Computed values

compound  symmetry  functional  result
chalcopyrite copper gallium telluride  -  revPBE+D3  unit cell volume 425.1 Å³; number of atoms in the cell 16; volume per atom 26.57 Å³
GeSi4C5  P3m1  PET-MAD-S 1.6+D3(BJ) (machine-learned potential)  volume of the conventional unit cell 105.5 Å³; number of atoms in the cell 10